Formula; Symmetry; Functional; Result
Na2HfF6; P-62m; DFT-r2SCAN; "density 5.63 g/cm³; energy above competing phases 19 meV/atom; cohesive energy 5.17 eV/atom"
hexagonal KCo4O8; P6_3/mmc, #194; DFT-r2SCAN; volume 13.3 Å³/atom
cubic ReO3; Pm-3m, #221; DFT-r2SCAN; volume 13.2 Å³/atom
NaBeP; P4/nmm; DD-r²SCANH; calculated band gap 2.64 eV